* Be solute in Cu at 900 K: r2SCAN meta-GGA free energy of grain boundary segregation -0.416 eV, strongest segregation energy -0.595 eV, lattice volume expansion per solute atom -2.80 Å3
* Al in Cu at 550 K: r2SCAN meta-GGA free energy of grain boundary segregation -0.135 eV, strongest segregation energy -0.232 eV, lattice volume expansion per solute atom 2.64 Å3
* Rh solute in Al at 900 K: r2SCAN meta-GGA free energy of grain boundary segregation -0.509 eV, strongest segregation energy -0.704 eV, lattice volume expansion per solute atom -6.875 Å3
* F in Ag at 850 K: r2SCAN meta-GGA free energy of grain boundary segregation -0.577 eV, strongest segregation energy -0.945 eV, lattice volume expansion per solute atom -2.344 Å3
* Ca in Al at 550 K: r2SCAN meta-GGA free energy of grain boundary segregation -1.15 eV, strongest segregation energy -1.44 eV, lattice volume expansion per solute atom 17.4 Å3